Compound, Space group, Functional, r2SCAN-calculated gap including spin-orbit effects [eV]
hexagonal La3CoWO6S3, P63/m, r²SCAN+SOC, 1.27
Li3LaSb2, P-3m1, r²SCAN+SOC, 0.32